crystal & space group & case & method & redness a* & yellowness b* & chroma C* & share of sunlight that a flat surface absorbs [%] & transmittance of daylight through a film 10 nm thick [%] & width of the hyperbolic range of photon energy [eV] \\
\hline
rhombohedral MgPt$_2$Al$_4$ & R$\bar{3}$m, no. 166 & wavelength: 800, thickness: 10 & GGA-PBEsol & -7 & -7 & 10 & 37 & 36 & 0.00 \\